Calculated properties

r2SCAN predicts that NiPu2ZrS5 in Cmc21 has an ωp of 0.26 eV, an RMS Fermi velocity of 1.00 ×10⁵ m/s, a product of electrical resistivity ρ and carrier mean free path λ of 780 ×10⁻¹⁶ Ω m², a smallest intraband plasma frequency of 0.12 eV, a largest principal plasma frequency of 0.37 eV and a product of resistivity and electron mean free path along the most favourable axis of 435 ×10⁻¹⁶ Ω m². r2SCAN predicts that TbCrB4 in Pbam has an ωp of 0.83 eV, an RMS Fermi velocity of 2.54 ×10⁵ m/s, a product of electrical resistivity ρ and carrier mean free path λ of 189 ×10⁻¹⁶ Ω m², a smallest intraband plasma frequency of 0.69 eV, a largest principal plasma frequency of 0.93 eV and a product of resistivity and electron mean free path along the most favourable axis of 158 ×10⁻¹⁶ Ω m². r2SCAN gives Mg3Ag2In in P4/mmm an ωp of 7.71 eV, an RMS Fermi velocity of 12.3 ×10⁵ m/s, a product of electrical resistivity ρ and carrier mean free path λ of 10.6 ×10⁻¹⁶ Ω m², a smallest intraband plasma frequency of 7.60 eV, a largest principal plasma frequency of 7.77 eV and a product of resistivity and electron mean free path along the most favourable axis of 10.5 ×10⁻¹⁶ Ω m². r2SCAN predicts that Ag2Au6In in C2/m has an ωp of 7.23 eV, an RMS Fermi velocity of 11.6 ×10⁵ m/s, a product of electrical resistivity ρ and carrier mean free path λ of 11.4 ×10⁻¹⁶ Ω m², a smallest intraband plasma frequency of 6.55 eV, a largest principal plasma frequency of 7.75 eV and a product of resistivity and electron mean free path along the most favourable axis of 10.0 ×10⁻¹⁶ Ω m². r2SCAN+rVV10 predicts that CsYInSe3 in P21/m has an ωp of 0.84 eV, an RMS Fermi velocity of 2.35 ×10⁵ m/s, a product of electrical resistivity ρ and carrier mean free path λ of 174 ×10⁻¹⁶ Ω m², a smallest intraband plasma frequency of 0.22 eV, a largest principal plasma frequency of 1.40 eV and a product of resistivity and electron mean free path along the most favourable axis of 65.5 ×10⁻¹⁶ Ω m². r2SCAN predicts that Sc3AlO in Pm-3m has an ωp of 3.73 eV, an RMS Fermi velocity of 3.72 ×10⁵ m/s and a product of electrical resistivity ρ and carrier mean free path λ of 13.3 ×10⁻¹⁶ Ω m². r2SCAN gives SrPdIn in C2/m an ωp of 4.07 eV, an RMS Fermi velocity of 6.07 ×10⁵ m/s, a product of electrical resistivity ρ and carrier mean free path λ of 19.9 ×10⁻¹⁶ Ω m², a smallest intraband plasma frequency of 2.55 eV, a largest principal plasma frequency of 5.23 eV and a product of resistivity and electron mean free path along the most favourable axis of 12.4 ×10⁻¹⁶ Ω m². r2SCAN gives Si3C in P-4m2 an ωp of 1.41 eV, an RMS Fermi velocity of 3.92 ×10⁵ m/s, a product of electrical resistivity ρ and carrier mean free path λ of 105 ×10⁻¹⁶ Ω m², a smallest intraband plasma frequency of 1.07 eV, a largest principal plasma frequency of 1.55 eV and a product of resistivity and electron mean free path along the most favourable axis of 91.0 ×10⁻¹⁶ Ω m². r2SCAN predicts that VMnGa2 in P4/mmm has an ωp of 4.35 eV, an RMS Fermi velocity of 4.55 ×10⁵ m/s, a product of electrical resistivity ρ and carrier mean free path λ of 12.7 ×10⁻¹⁶ Ω m² and a spin polarization of the current of 22 %. r2SCAN predicts that RuRhPt4 in P4/mmm has an ωp of 6.09 eV, an RMS Fermi velocity of 4.46 ×10⁵ m/s, a product of electrical resistivity ρ and carrier mean free path λ of 6.66 ×10⁻¹⁶ Ω m², a smallest intraband plasma frequency of 4.26 eV, a largest principal plasma frequency of 6.82 eV and a product of resistivity and electron mean free path along the most favourable axis of 5.18 ×10⁻¹⁶ Ω m². r2SCAN predicts that Nb3Pd in Cmmm has an ωp of 5.93 eV, an RMS Fermi velocity of 5.37 ×10⁵ m/s, a product of electrical resistivity ρ and carrier mean free path λ of 8.18 ×10⁻¹⁶ Ω m², a smallest intraband plasma frequency of 4.66 eV, a largest principal plasma frequency of 7.08 eV and a product of resistivity and electron mean free path along the most favourable axis of 5.62 ×10⁻¹⁶ Ω m². r2SCAN gives NiMn2Se4 in C2/m an ωp of 2.74 eV, an RMS Fermi velocity of 4.18 ×10⁵ m/s, a product of electrical resistivity ρ and carrier mean free path λ of 29.3 ×10⁻¹⁶ Ω m², a smallest intraband plasma frequency of 2.61 eV, a largest principal plasma frequency of 2.83 eV and a product of resistivity and electron mean free path along the most favourable axis of 27.0 ×10⁻¹⁶ Ω m². r2SCAN gives Zr3NiIrPtAl3 in P-6 an ωp of 3.28 eV, an RMS Fermi velocity of 4.17 ×10⁵ m/s, a product of electrical resistivity ρ and carrier mean free path λ of 24.6 ×10⁻¹⁶ Ω m², a smallest intraband plasma frequency of 0.94 eV, a largest principal plasma frequency of 5.52 eV and a product of resistivity and electron mean free path along the most favourable axis of 9.20 ×10⁻¹⁶ Ω m². r2SCAN gives NdOs2B2 in Fddd an ωp of 2.81 eV, an RMS Fermi velocity of 3.64 ×10⁵ m/s, a product of electrical resistivity ρ and carrier mean free path λ of 25.1 ×10⁻¹⁶ Ω m², a smallest intraband plasma frequency of 1.96 eV, a largest principal plasma frequency of 3.18 eV and a product of resistivity and electron mean free path along the most favourable axis of 20.9 ×10⁻¹⁶ Ω m². r2SCAN gives Ti2MoIr in P4/mmm an ωp of 5.38 eV, an RMS Fermi velocity of 5.03 ×10⁵ m/s, a product of electrical resistivity ρ and carrier mean free path λ of 9.98 ×10⁻¹⁶ Ω m², a smallest intraband plasma frequency of 5.00 eV, a largest principal plasma frequency of 6.08 eV and a product of resistivity and electron mean free path along the most favourable axis of 7.91 ×10⁻¹⁶ Ω m². r2SCAN gives Ca3MgIn12 in P4/mmm an ωp of 6.40 eV, an RMS Fermi velocity of 10.3 ×10⁵ m/s, a product of electrical resistivity ρ and carrier mean free path λ of 12.9 ×10⁻¹⁶ Ω m², a smallest intraband plasma frequency of 5.34 eV, a largest principal plasma frequency of 6.87 eV and a product of resistivity and electron mean free path along the most favourable axis of 11.4 ×10⁻¹⁶ Ω m². r2SCAN predicts that Zr3GeB in Cmcm has an ωp of 3.01 eV, an RMS Fermi velocity of 3.20 ×10⁵ m/s, a product of electrical resistivity ρ and carrier mean free path λ of 19.5 ×10⁻¹⁶ Ω m², a smallest intraband plasma frequency of 2.33 eV, a largest principal plasma frequency of 3.91 eV and a product of resistivity and electron mean free path along the most favourable axis of 11.9 ×10⁻¹⁶ Ω m². r2SCAN predicts that Hf2TiCu in P4/mmm has an ωp of 3.32 eV, an RMS Fermi velocity of 3.21 ×10⁵ m/s, a product of electrical resistivity ρ and carrier mean free path λ of 15.7 ×10⁻¹⁶ Ω m², a smallest intraband plasma frequency of 2.72 eV, a largest principal plasma frequency of 3.58 eV and a product of resistivity and electron mean free path along the most favourable axis of 13.5 ×10⁻¹⁶ Ω m². r2SCAN gives La3Au3Zn8 in Immm an ωp of 3.69 eV, an RMS Fermi velocity of 4.47 ×10⁵ m/s, a product of electrical resistivity ρ and carrier mean free path λ of 17.6 ×10⁻¹⁶ Ω m², a smallest intraband plasma frequency of 2.85 eV, a largest principal plasma frequency of 4.54 eV and a product of resistivity and electron mean free path along the most favourable axis of 11.8 ×10⁻¹⁶ Ω m². r2SCAN predicts that ScMgSn in P4/nmm has an ωp of 2.65 eV, an RMS Fermi velocity of 3.53 ×10⁵ m/s, a product of electrical resistivity ρ and carrier mean free path λ of 25.4 ×10⁻¹⁶ Ω m², a smallest intraband plasma frequency of 2.01 eV, a largest principal plasma frequency of 2.93 eV and a product of resistivity and electron mean free path along the most favourable axis of 20.9 ×10⁻¹⁶ Ω m². r2SCAN predicts that MnCoB3 in Cmcm has an ωp of 2.95 eV, an RMS Fermi velocity of 2.94 ×10⁵ m/s, a product of electrical resistivity ρ and carrier mean free path λ of 17.6 ×10⁻¹⁶ Ω m², a smallest intraband plasma frequency of 2.39 eV, a largest principal plasma frequency of 3.20 eV and a product of resistivity and electron mean free path along the most favourable axis of 14.6 ×10⁻¹⁶ Ω m². r2SCAN gives Ti6CN5 in C2/m an ωp of 5.29 eV, an RMS Fermi velocity of 5.50 ×10⁵ m/s, a product of electrical resistivity ρ and carrier mean free path λ of 10.2 ×10⁻¹⁶ Ω m², a smallest intraband plasma frequency of 4.33 eV, a largest principal plasma frequency of 5.86 eV and a product of resistivity and electron mean free path along the most favourable axis of 8.50 ×10⁻¹⁶ Ω m². r2SCAN gives Rh4AuIn5 in P4/mmm an ωp of 4.82 eV, an RMS Fermi velocity of 6.61 ×10⁵ m/s, a product of electrical resistivity ρ and carrier mean free path λ of 15.4 ×10⁻¹⁶ Ω m², a smallest intraband plasma frequency of 4.66 eV, a largest principal plasma frequency of 5.14 eV and a product of resistivity and electron mean free path along the most favourable axis of 12.9 ×10⁻¹⁶ Ω m². r2SCAN predicts that Cr3Co2Ga2 in R3m has an ωp of 2.05 eV, an RMS Fermi velocity of 2.34 ×10⁵ m/s, a product of electrical resistivity ρ and carrier mean free path λ of 30.7 ×10⁻¹⁶ Ω m², a smallest intraband plasma frequency of 0.38 eV, a largest principal plasma frequency of 2.50 eV and a product of resistivity and electron mean free path along the most favourable axis of 20.7 ×10⁻¹⁶ Ω m².